Reported measurements

formula & method & Sommerfeld coefficient [mJ/(mol K²)] \\
\hline
Ni (low temperature) & experiment & 7.3 \\